NiPd3Zn (space group I4mm), u: 6.7, double counting: fixed, kelvin: 600 by PBEsol+DMFT at 600 K with U = 6.7 eV and a fixed double counting, paramagnetic -> DMFT-calculated electronic gap of the paramagnet 0.0 eV
LaNi3Zn2 (space group P6/mmm) by PBEsol+DMFT at 600 K with a fixed double counting, paramagnetic -> DMFT-calculated electronic gap of the paramagnet 0.0 eV, correlation-induced mass enhancement calculated with DMFT 1.2, DMFT Sommerfeld coefficient per mole of formula units 9.2 mJ/(mol K²), largest single-axis instantaneous local moment from dynamical mean-field theory 0.97 μ_B, maximum single-axis long-lived local moment of the paramagnetic phase from DMFT 0.0 μ_B
AgAs2O6 (space group C2/m), double counting: following, kelvin: 600 by PBEsol+DMFT at 600 K with no U on the anions, paramagnetic -> DMFT-calculated electronic gap of the paramagnet 0.0 eV, correlation-induced mass enhancement calculated with DMFT 1.1, DMFT Sommerfeld coefficient per mole of formula units 9.8 mJ/(mol K²), maximum single-axis long-lived local moment of the paramagnetic phase from DMFT 0.1 μ_B, largest single-axis instantaneous local moment from dynamical mean-field theory 0.49 μ_B
Fe4TlSb12 (space group Im-3), j: 0.41, double counting: fixed, kelvin: 600 by PBEsol+DMFT at 600 K with J = 0.41 eV and a fixed double counting, paramagnetic -> DMFT-calculated electronic gap of the paramagnet 0.0 eV, correlation-induced mass enhancement calculated with DMFT 1.6, DMFT Sommerfeld coefficient per mole of formula units 138.4 mJ/(mol K²), maximum single-axis long-lived local moment of the paramagnetic phase from DMFT 0.6 μ_B, largest single-axis instantaneous local moment from dynamical mean-field theory 1.62 μ_B